formula; space group; method; remark; result
Nb₅Ge₃B; No. 193; DFT (r2SCAN); -; "Wulff shape elongation 1.04; equilibrium morphology flatness 1; Wulff area ratio A_{hkl}/A_total for the dominant form 36 %; Wulff-averaged surface energy 2.114 J m⁻²; nanoparticle formation energy (size 5 nm) -0.379 eV atom⁻¹; sphericity of the equilibrium crystal shape 0.96"
InNb₄C₂As; No. 187; DFT (r2SCAN); -; "Wulff shape elongation 1; equilibrium morphology flatness 1.03; Wulff area ratio A_{hkl}/A_total for the dominant form 46 %; Wulff-averaged surface energy 1.91 J m⁻²; nanoparticle formation energy (size 5 nm) -0.402 eV atom⁻¹; sphericity of the equilibrium crystal shape 0.94"
Zr₃SrO; No. 63; DFT (r2SCAN); -; "Wulff shape elongation 1.16; equilibrium morphology flatness 1.261; Wulff area ratio A_{hkl}/A_total for the dominant form 31 %; Wulff-averaged surface energy 1.04 J m⁻²; nanoparticle formation energy (size 5 nm) -0.755 eV atom⁻¹; sphericity of the equilibrium crystal shape 0.93"
SnSc₃O; No. 127; DFT (r2SCAN); -; "Wulff shape elongation 1; equilibrium morphology flatness 1.03; Wulff area ratio A_{hkl}/A_total for the dominant form 48 %; Wulff-averaged surface energy 1.14 J m⁻²; nanoparticle formation energy (size 5 nm) -1.470 eV atom⁻¹; sphericity of the equilibrium crystal shape 0.95"
GaCr₂; No. 139; DFT (r2SCAN); -; "Wulff shape elongation 1.06; equilibrium morphology flatness 1; Wulff area ratio A_{hkl}/A_total for the dominant form 36 %; Wulff-averaged surface energy 1.73 J m⁻²; nanoparticle formation energy (size 5 nm) 0.110 eV atom⁻¹; sphericity of the equilibrium crystal shape 0.94"
Zr₂Sc₂CsN₅; No. 194; DFT (r2SCAN); -; "Wulff shape elongation 1; Wulff area ratio A_{hkl}/A_total for the dominant form 87 %"
zinc tin phosphide; No. 115; r2SCAN+rVV10; -; "Wulff shape elongation 1; equilibrium morphology flatness 1.12; Wulff area ratio A_{hkl}/A_total for the dominant form 28 %; Wulff-averaged surface energy 0.99 J m⁻²; nanoparticle formation energy (size 5 nm) -0.089 eV atom⁻¹; sphericity of the equilibrium crystal shape 0.97"
Y₅GeS₄; No. 87; r2SCAN+rVV10; -; "Wulff shape elongation 1; equilibrium morphology flatness 1.013; Wulff-averaged surface energy 0.90 J m⁻²; nanoparticle formation energy (size 5 nm) -1.938 eV atom⁻¹; sphericity of the equilibrium crystal shape 0.82"
Hf₄Sc₃N₈; No. 12; r2SCAN+rVV10; -; "Wulff shape elongation 1.03; equilibrium morphology flatness 1.01; Wulff-averaged surface energy 1.637 J m⁻²; nanoparticle formation energy (size 5 nm) -1.849 eV atom⁻¹; sphericity of the equilibrium crystal shape 0.81"
Ba₃O₂; No. 109; r2SCAN+rVV10; with most of the surface rearranged; "Wulff shape elongation 1.21; equilibrium morphology flatness 1; Wulff area ratio A_{hkl}/A_total for the dominant form 36 %; Wulff-averaged surface energy 0.37 J m⁻²; nanoparticle formation energy (size 5 nm) -2.075 eV atom⁻¹; sphericity of the equilibrium crystal shape 0.96"
Ag₅Sr; No. 191; r2SCAN+rVV10; -; "Wulff shape elongation 1.15; equilibrium morphology flatness 1; Wulff area ratio A_{hkl}/A_total for the dominant form 31 %; Wulff-averaged surface energy 1.04 J m⁻²; nanoparticle formation energy (size 5 nm) 0.010 eV atom⁻¹; sphericity of the equilibrium crystal shape 0.97"
NiAs-type scandium monotelluride; -; r2SCAN+rVV10; -; "Wulff shape elongation 1.15; equilibrium morphology flatness 1; Wulff area ratio A_{hkl}/A_total for the dominant form 45 %; Wulff-averaged surface energy 0.861 J m⁻²; nanoparticle formation energy (size 5 nm) -1.188 eV atom⁻¹; sphericity of the equilibrium crystal shape 0.94"
PbFCl-type lanthanum fluorosulfide; -; DFT (r2SCAN); -; "Wulff shape elongation 1; equilibrium morphology flatness 1.192; Wulff area ratio A_{hkl}/A_total for the dominant form 41 %; Wulff-averaged surface energy 0.72 J m⁻²; nanoparticle formation energy (size 5 nm) -3.348 eV atom⁻¹; sphericity of the equilibrium crystal shape 0.93"
monoclinic TaBiBa₂O₆; -; DFT (r2SCAN); -; "Wulff shape elongation 1.15; equilibrium morphology flatness 1.187; Wulff area ratio A_{hkl}/A_total for the dominant form 44 %; Wulff-averaged surface energy 0.64 J m⁻²; nanoparticle formation energy (size 5 nm) -2.685 eV atom⁻¹; sphericity of the equilibrium crystal shape 0.89"
ZrGd₂O₅; No. 63; DFT (r2SCAN); -; "Wulff shape elongation 1.07; equilibrium morphology flatness 1.281; Wulff area ratio A_{hkl}/A_total for the dominant form 47 %; Wulff-averaged surface energy 0.94 J m⁻²; nanoparticle formation energy (size 5 nm) -3.574 eV atom⁻¹; sphericity of the equilibrium crystal shape 0.87"
Ga₃InZn₁₄O₂₀; No. 11; DFT (r2SCAN); -; "Wulff shape elongation 1.05; equilibrium morphology flatness 2.87; Wulff area ratio A_{hkl}/A_total for the dominant form 62 %; Wulff-averaged surface energy 0.62 J m⁻²; nanoparticle formation energy (size 5 nm) -1.653 eV atom⁻¹; sphericity of the equilibrium crystal shape 0.72"
Al₁₈Mg₅Na₂O₃₂F₂; No. 12; DFT (r2SCAN); -; "Wulff shape elongation 1.02; equilibrium morphology flatness 7.69; Wulff area ratio A_{hkl}/A_total for the dominant form 79 %; Wulff-averaged surface energy 0.45 J m⁻²; nanoparticle formation energy (size 5 nm) -3.150 eV atom⁻¹"